{"compound": "V3PdSb4", "space_group": "Cmcm", "system": "double counting: fixed, kelvin: 600", "method": "PBEsol+DMFT at 600 K with a fixed double counting", "magnetic ions' share of the states at the poorer edge of the gap by DMFT, taken as 0 if there is no gap or a wide band sets it [%]": 0.00}
{"compound": "LaMgNi4", "space_group": "F-43m", "method": "PBEsol+DMFT at 600 K with a fixed double counting", "magnetic ions' share of the states at the poorer edge of the gap by DMFT, taken as 0 if there is no gap or a wide band sets it [%]": 0.00}
{"compound": "orthorhombic dicobalt silicide", "method": "PBEsol+DMFT at 600 K with a fixed double counting", "magnetic ions' share of the states at the poorer edge of the gap by DMFT, taken as 0 if there is no gap or a wide band sets it [%]": 0.00, "mean lasting moment of the Co atoms by DMFT [μB]": 0.25}
{"compound": "LiMgCo3Sn3", "space_group": "P-3m1", "system": "double counting: fixed, bands: r2scan, kelvin: 600", "method": "r2SCAN+DMFT at 600 K with a fixed double counting", "magnetic ions' share of the states at the poorer edge of the gap by DMFT, taken as 0 if there is no gap or a wide band sets it [%]": 0.00}
{"compound": "TiNb5Mn9Sn4Ge", "space_group": "I-4", "system": "double counting: fixed, bands: r2scan, kelvin: 600", "method": "r2SCAN+DMFT at 600 K with a fixed double counting", "magnetic ions' share of the states at the poorer edge of the gap by DMFT, taken as 0 if there is no gap or a wide band sets it [%]": 0.00}
{"compound": "Ca2La3Fe2Nb2P2N7", "space_group": "I4/mmm", "system": "double counting: fixed, bands: r2scan, kelvin: 600", "method": "r2SCAN+DMFT at 600 K with a fixed double counting", "magnetic ions' share of the states at the poorer edge of the gap by DMFT, taken as 0 if there is no gap or a wide band sets it [%]": 0.00}
{"compound": "Mn2C", "space_group": "Pbcn", "system": "double counting: fixed, bands: r2scan, kelvin: 600", "method": "r2SCAN+DMFT at 600 K with a fixed double counting", "magnetic ions' share of the states at the poorer edge of the gap by DMFT, taken as 0 if there is no gap or a wide band sets it [%]": 0.00}
{"compound": "FeCo", "space_group": "R-3m", "system": "double counting: fixed, bands: pbesol, kelvin: 600", "method": "PBEsol+DMFT at 600 K with a fixed double counting", "magnetic ions' share of the states at the poorer edge of the gap by DMFT, taken as 0 if there is no gap or a wide band sets it [%]": 0.00}
{"compound": "Fe3Co4Ga", "space_group": "P4/mmm", "system": "double counting: fixed, bands: pbesol, kelvin: 600", "method": "PBEsol+DMFT at 600 K with a fixed double counting", "magnetic ions' share of the states at the poorer edge of the gap by DMFT, taken as 0 if there is no gap or a wide band sets it [%]": 0.00, "mean lasting moment of the Fe atoms by DMFT [μB]": 2.42}
{"compound": "Sr2NdMn2O7", "space_group": "I4/mmm", "system": "double counting: following, bands: pbesol, kelvin: 600", "method": "PBEsol+DMFT at 600 K", "remark": "4f levels left out", "magnetic ions' share of the states at the poorer edge of the gap by DMFT, taken as 0 if there is no gap or a wide band sets it [%]": 0.00}
{"compound": "YNiO2", "space_group": "C2/m", "system": "double counting: following, bands: r2scan, kelvin: 600", "method": "r2SCAN+DMFT at 600 K with no U on the anions", "magnetic ions' share of the states at the poorer edge of the gap by DMFT, taken as 0 if there is no gap or a wide band sets it [%]": 65}
{"compound": "HfZr2Ni", "space_group": "Cmcm", "system": "double counting: fixed, bands: r2scan, kelvin: 600", "method": "r2SCAN+DMFT at 600 K with a fixed double counting", "magnetic ions' share of the states at the poorer edge of the gap by DMFT, taken as 0 if there is no gap or a wide band sets it [%]": 0.00}
{"compound": "Cr6Co3NiSi2C2", "space_group": "R-3m", "system": "double counting: fixed, bands: r2scan, kelvin: 600", "method": "r2SCAN+DMFT at 600 K with a fixed double counting", "magnetic ions' share of the states at the poorer edge of the gap by DMFT, taken as 0 if there is no gap or a wide band sets it [%]": 0.00}
{"compound": "Mn3SiO8", "space_group": "C2/m", "system": "double counting: following, kelvin: 600", "method": "r2SCAN+DMFT at 600 K", "magnetic ions' share of the states at the poorer edge of the gap by DMFT, taken as 0 if there is no gap or a wide band sets it [%]": 50}
{"compound": "MnAl4", "space_group": "I4/m", "system": "double counting: fixed, kelvin: 600", "method": "r2SCAN+DMFT at 600 K with a fixed double counting", "magnetic ions' share of the states at the poorer edge of the gap by DMFT, taken as 0 if there is no gap or a wide band sets it [%]": 0.00}
{"compound": "MnBe3", "space_group": "P-4m2", "method": "PBEsol+DMFT at 600 K with a fixed double counting", "magnetic ions' share of the states at the poorer edge of the gap by DMFT, taken as 0 if there is no gap or a wide band sets it [%]": 0.00, "mean lasting moment of the Mn atoms by DMFT [μB]": 1.39}
{"compound": "AgMo6S8", "space_group": "R-3", "system": "double counting: fixed, kelvin: 600", "method": "PBEsol+DMFT at 600 K with a fixed double counting", "magnetic ions' share of the states at the poorer edge of the gap by DMFT, taken as 0 if there is no gap or a wide band sets it [%]": 0.00}
{"compound": "Sr4TiV3O12", "space_group": "Im-3m", "system": "double counting: following, bands: r2scan, kelvin: 600", "method": "r2SCAN+DMFT at 600 K", "magnetic ions' share of the states at the poorer edge of the gap by DMFT, taken as 0 if there is no gap or a wide band sets it [%]": 0.00}
{"compound": "hexagonal iron monostannide", "method": "r2SCAN+DMFT at 600 K with a fixed double counting", "magnetic ions' share of the states at the poorer edge of the gap by DMFT, taken as 0 if there is no gap or a wide band sets it [%]": 0.00}
{"compound": "CoZnGa", "space_group": "Pmmm", "method": "PBEsol+DMFT at 600 K with a fixed double counting", "magnetic ions' share of the states at the poorer edge of the gap by DMFT, taken as 0 if there is no gap or a wide band sets it [%]": 0.00}
{"compound": "Sc3CrC4", "space_group": "Immm", "system": "j: 0.5, double counting: fixed, bands: pbesol, kelvin: 600", "method": "PBEsol+DMFT at 600 K with J = 0.5 eV and a fixed double counting", "magnetic ions' share of the states at the poorer edge of the gap by DMFT, taken as 0 if there is no gap or a wide band sets it [%]": 0.00}
{"compound": "Fe4Ni", "space_group": "I4/m", "system": "double counting: fixed, bands: r2scan, kelvin: 600", "method": "r2SCAN+DMFT at 600 K with a fixed double counting", "magnetic ions' share of the states at the poorer edge of the gap by DMFT, taken as 0 if there is no gap or a wide band sets it [%]": 0.00, "mean lasting moment of the Fe atoms by DMFT [μB]": 1.89}
{"compound": "Nb3Fe10Ga7", "space_group": "Immm", "system": "double counting: fixed, bands: r2scan, kelvin: 600", "method": "r2SCAN+DMFT at 600 K with a fixed double counting", "magnetic ions' share of the states at the poorer edge of the gap by DMFT, taken as 0 if there is no gap or a wide band sets it [%]": 0.00}
{"compound": "Sr2CoRh2", "space_group": "P-3m1", "system": "j: 0.2, double counting: fixed, bands: pbesol, kelvin: 600", "method": "PBEsol+DMFT at 600 K with J = 0.2 eV and a fixed double counting", "magnetic ions' share of the states at the poorer edge of the gap by DMFT, taken as 0 if there is no gap or a wide band sets it [%]": 0.00}